DFT results

[r2SCAN+U] Ga4Cr2O9 (P-3c1): 4s orbital population per Ga atom (occupied states) = 0.5, Ga 4s-band center vs. VBM (occupied states) = -6.42 eV, 4p orbital population per Ga atom (occupied states) = 0.7, Ga 4p-band center vs. VBM (occupied states) = -4.48 eV, 3d orbital population per Cr atom (occupied states) = 4.1, Cr 3d-band center vs. VBM (occupied states) = -2.00 eV
[OFR2] MgSc3Ag2 (P4/mmm): volume per atom = 20.6 Å3/atom
[r²SCAN] Li2MgSiS4 (Pmn2_1): E_f = -1.34 eV per atom
[r2SCAN+U] NiAl4GeO9 (Cc), (110)-oriented surface (remark: may be polar): surface energy σ = 1.96 J/m²
[r2SCAN+SOC] Fr2GdAgCl6 (Fm-3m): μ_orb of Gd (spins ∥ a) = 0.014 μB
[r²SCAN] CuGaF6 (R-3), at 300 K: intragranular κ_lat along the a axis (grain size 100 nm) = 8.1 W/m-K, intragranular κ_lat along the b axis (grain size 100 nm) = 8.1 W/m-K, κ_L along c in a single 100 nm grain = 11 W/m-K
[r2SCAN+rVV10] C7H7MnN7O (Cc): elastic tensor component C46 = -1.6 GPa
[rev-vdW-DF2] TiPt2S2Se4 (Cm), shear strain of +1.5% between the [100] and [010] directions: computed energy gap = 0.16 eV
[r²SCAN] MgMnSe2 (P4/nmm), superlattice with a 2 + 2 repeat (remark: not the ground state): largest on-site spin moment = 4.611 μB
[r²SCAN] LiSmEu2O4 (Pnma): average net Bader charge per Li atom = 0.87 e, average net Bader charge per Sm atom = 2.02 e, average net Bader charge per Eu atom = 1.53 e, average net Bader charge per O atom = -1.49 e
[r²SCAN] LaY2Mg5 (I4/mmm): magnetization M = 0.06 μB per atom
[MACE-MPA-0 (machine-learned potential)] Cs2PdTe2 (Immm): lowest zone-center optical phonon frequency (negative if imaginary) = 31.20 cm⁻¹